{"formula": "a-WNiSi (atomic ratio W:Ni:Si = 58:28:14)", "xc": "r2SCAN meta-GGA", "remark": "a learned potential made the glass; this method failed its lab check", "thermal conductivity k at room temperature [W/(m·K)]": 5.02, "κel(300 K) [W/(m·K)]": 4.50, "phonon contribution to the thermal conductivity at room temperature [W/(m·K)]": 0.52}